First-principles data

r²SCAN+U gives FeZrSbO6 (P312) a mean spins with what they induce (Fe) of 5 μB.
MACE-MPA-0 (machine-learned potential) predicts that LaMg2Cu2 intermetallic (I4/mmm, #139) has a volume of 21 Å³/atom.
r²SCAN+rVV10 predicts that Rb3NpCl7 (rubidium neptunium chloride) (Cm, #8) has a nearest neighbours (Np–Cl) of 2.65 Å and a nearest neighbours (Rb–Cl) of 3.10 Å.
r²SCAN+rVV10 gives MnPSe3 (C2/m, #12) (at 300 K) a frequency below which heat is carried (50%) of 36 cm-1 and a frequency below which heat is carried (90%) of 75 cm-1.
r²SCAN+U gives V7O13 (vanadium oxide) (P1, #1) a gap slope with pressure of -9.8 meV/GPa, a calculated gap slope with log volume of 1.92 eV, a calculated least direct gap slope with log volume of 2.35 eV, a log moment slope with log volume of 0.26 and a hydrostatic bulk modulus of 196 GPa.
SevenNet-0 (machine-learned potential) gives Cs2NbO3F (I4mm) a formation energy of -2.5 eV/atom.
r2SCAN gives Y2Cu4Ga3Al (P-4m2) an elastic constant (C11) of 166 GPa, an elastic constant (C12) of 53.3 GPa, an elastic constant (C13) of 92.0 GPa, an elastic constant (C33) of 140 GPa, an elastic constant (C44) of 51.2 GPa and an elastic constant (C66) of 44.4 GPa.
PBEsol gives MnCoRhGe (F-43m) a currents spin polarisation towards the majority of 94 %.
r²SCAN+rVV10 predicts that RbPbTmBr6 (rubidium lead thulium bromide) (P312, #149) has an electron mass (in the ab plane) of 1.8 m_e and an electron mass (along c) of 2.7 m_e.
r²SCAN's bands fitted to HSE06's (with spin-orbit coupling) predicts that Sc2GeTe4 (C2/m, #12) has a band gap of the bands used, in HSE06 with spin-orbit coupling of 0.66 eV.
r2SCAN gives MgPtNpO6 (magnesium platinum neptunium oxide) (P-31c, #163) a volume of 12 Å³/atom.
LDA predicts that TaRuPt4 (F-43m) has a density of states within about 0.2 eV of the Fermi level of 0.860 states/eV per atom, a spin polarisation near the Fermi level of 4.72 % and a largest spin moment on one atom of 0.772 μB.
r²SCAN+U gives Na4Ni5O10 (P-1) a volume of 10 Å³/atom.
r2SCAN predicts that LaRhPF (P4/nmm) has an electrons per atom (filled shells, La 5d) of 1.7, a band centre from the Fermi level (filled shells, La 5d) of -3.86 eV, an electrons per atom (filled shells, La 4f) of 0.2, a band centre from the Fermi level (filled shells, La 4f) of -2.88 eV, an electrons per atom (filled shells, Rh 4d) of 8.2 and a band centre from the Fermi level (filled shells, Rh 4d) of -3.72 eV.
r2SCAN gives La2MgZn4In3 intermetallic (P-4m2, #115) a nearest neighbours (Zn–In) of 2.59 Å, a nearest neighbours (Mg–Zn) of 2.74 Å and a nearest neighbours (La–In) of 3.41 Å.
PBEsol predicts that Ca2PdZn3 intermetallic (R-3m, #166) has a resistivity times mean free path, ρλ (in the basal plane) of 9.250 10⁻¹⁶ Ω m², a resistivity times mean free path, ρλ (along c) of 10.81 10⁻¹⁶ Ω m², a Poisson's ratio (Hill average) of 0.304, a longitudinal speed of sound in a polycrystal of 4.380 km/s, a transverse speed of sound in a polycrystal of 2.324 km/s and an elastic Debye temperature of 291.6 K.
r2SCAN predicts that Li2EuYF8 (lithium europium yttrium fluoride) (I-4, #82) has a net magnetic moment of 0.5 μB/atom.
r2SCAN gives the (100) surface plane of Nb3Cr3C (niobium chromium carbide) (Fd-3m, #227) (terminated by 4 Nb over Nb) a work function of 3.6 eV.
r²SCAN+U gives Rb2Ni2PoO6 (C2/m, #12) a field gradient Vzz (Rb) of -12.7 ×10²¹ V/m², a field gradient's asymmetry (Rb) of 0.20, a quadrupole coupling size (Rb) of 40.9 MHz, a highest NQR line (Rb) of 20.6 MHz, a field gradient Vzz (Ni) of 0.66 ×10²¹ V/m² and a field gradient's asymmetry (Ni) of 0.23.
r²SCAN+U gives pyrochlore Lu2Mn2O7 an other spins edge below the valence band top of 0.02 eV and an other spins edge above the conduction band bottom of 1.22 eV.
r2SCAN gives Ba3Ge4Si2 (C2/m, #12) a mean Bader basin volume (Ba) of 28.7 Å³, a mean Bader basin volume (Ge) of 29.3 Å³ and a mean Bader basin volume (Si) of 25.1 Å³.
r2SCAN gives ε-Co (P4132, #213) a formation energy of 0.1 eV/atom. As measured, Co (β, fcc, Fm-3m) has a formation enthalpy of 0.11 kcal/mol (298 K, relative to hexagonal α-Co).
r2SCAN gives YZrO3 (yttrium zirconium oxide) (C2, #5) a mean phonon frequency (Y) of 198 cm-1, a mean phonon frequency (Zr) of 199 cm-1 and a mean phonon frequency (O) of 408 cm-1.
r2SCAN gives TiRhCuIn intermetallic (F-43m, #216) a mean Bader charge (Ti) of 1.43 e, a mean Bader charge (Rh) of -1.31 e, a mean Bader charge (Cu) of -0.38 e and a mean Bader charge (In) of 0.27 e.
r2SCAN gives CrVO4-type InPO4 (Cmcm) an electron mass (along c) of 0.38 m_e, an electron mass (along b) of 0.39 m_e and an electron mass (along a) of 0.40 m_e.
r²SCAN+U predicts that MnSc2O4 (Fd-3m) has a density of 4.01 g/cm³ and an energy above competing phases of 0 meV/atom.
r2SCAN predicts that SrSiF (R-3m, #166) has a static dielectric constant of 13.
r²SCAN+rVV10 gives Ag4I2BrCl (I-42m) an electrons per atom (filled shells, Ag 4d) of 9.9, a band centre from the valence band top (filled shells, Ag 4d) of -2.62 eV, an electrons per atom (filled shells, I 5p) of 5.4, a band centre from the valence band top (filled shells, I 5p) of -2.39 eV, an electrons per atom (filled shells, Br 4p) of 5.6 and a band centre from the valence band top (filled shells, Br 4p) of -2.67 eV.
HSE12s gives Ga4BP4Sb (R3m) (at 9 GPa) a calculated band gap of 0.0 eV.
r2SCAN predicts that Ti2NiGe2 (C2/m) has an elastic constant (C44) of 88.1 GPa, an elastic constant (C55) of 72.2 GPa and an elastic constant (C66) of 79.3 GPa.
r²SCAN+rVV10 predicts that Tl2BiP2S7 (C2/c, #15) has an energy above hull of 0.0 meV/atom, a cohesive energy of 3.46 eV/atom, a density of 4.93 g/cm³ and a formation energy with spin-orbit coupling of -0.412 eV/atom.
r2SCAN gives a dilute Al solute in Sc3GaN (Pm-3m) (remark: it replaces Ga) a heat of solution at saturation of 0.01 eV and a change of volume of 2.0 Å³ per solute atom.